First-principles data

Formula & Space group & Case & Method & Remark & Result \\
\hline
Ga$_{2}$AuPtLa & P4/nmm & - & r²SCAN & - & volume 20.2 Å³/atom \\
crystalline Mo$_{3}$Pb in contact with HfO$_{2}$, with 2 interfacial O atoms per nm² & - & - & r²SCAN & a learned potential made the glass; this method failed its lab check & effective work function 4.200 eV \\
AgIn3P2Te2 & P-4m2 & at 300 K & r2SCAN+rVV10 & - & frequency below which heat is carried (50%) 48 cm-1; frequency below which heat is carried (90%) 94 cm-1 \\
InPd$_{5}$As & P4/mmm & (001)-oriented surface, terminated by a half layer of As over 2 Pd & r²SCAN & - & tensile surface stress averaged over directions 0.8 N/m \\
Sn$_{13}$Fe$_{4}$Ca$_{3}$ & Pm$\bar{3}$n & double counting: fixed, bands: pbesol, kelvin: 600 & PBEsol+DMFT at 600 K with a fixed double counting & - & magnetic ions' share of the states at the poorer edge of the gap by DMFT, taken as 0 if there is no gap or a wide band sets it 0.00 % \\
1T-CoTe$_{2}$ & - & - & PBEsol+SOC & - & plasma energy (a) 5.0 eV; plasma energy (c) 3.4 eV \\
NiCaGe$_{2}$O$_{6}$ & C2/c & at T = 600 K & r2SCAN+U & - & frequency below which heat is carried in 100 nm grains (50%) 83 cm-1; frequency below which heat is carried in 100 nm grains (90%) 240 cm-1 \\
AlGa$_{3}$N$_{4}$ & Cm & vacant Al site & r2SCAN with HSE06 band edges & - & transition level above valence band (0/-1) 1.68 eV; transition level below conduction band (0/-1) 2.05 eV; transition level above valence band (-2/-3) 2.71 eV; transition level below conduction band (-2/-3) 1.02 eV \\